Calculated properties

- Y5RhTe4 [I4/mmm]: HSE06 calculated bandgap 0.00 eV
- hübnerite (manganese tungsten oxide), r2SCAN+U relaxed structure: HSE06 calculated bandgap 3.36 eV
- La4Cu3Al [Pmm2]: r2SCAN calculated bandgap 0.00 eV
- CaLaInGa [F-43m]: r2SCAN calculated bandgap 0.00 eV
- CsYMo2O8 [P2/c]: HSE06 calculated bandgap 5.03 eV
- HfRhCuIn [F-43m]: r2SCAN calculated bandgap 0.00 eV
- In0.5Ga0.5Se [P-6m2], random alloy: HSE06 calculated bandgap 1.44 eV
- C9H9BN6O3 [P6_3/m]: HSE06 calculated bandgap 4.49 eV
- Rb2KDyF6 [P21/c]: HSE06 (remark: 4f levels left out) calculated bandgap 8.61 eV
- Y3Cu2Al [P4/mmm]: r2SCAN calculated bandgap 0.00 eV
- lead(II) titanate [Imma]: r2SCAN calculated bandgap 1.87 eV
- ordered LaYO2I1.5Br0.5 [I4mm]: GW (G0W0@HSE06) calculated bandgap 5.67 eV